{"compound": "lithium magnesium iodide (Li2MgI4)", "space_group": "P2/m", "method": "GGA-PBEsol", "ΔE relative to the Cmmm configuration [meV atom⁻¹]": 53.72}
{"compound": "MgCd3O4", "space_group": "Cmmm", "system": "Imma order", "method": "PBEsol+D3(BJ)", "remark": "doubtful: it includes the strain energy of another functional's geometry", "ΔE relative to the Cmmm configuration [meV atom⁻¹]": -0.004}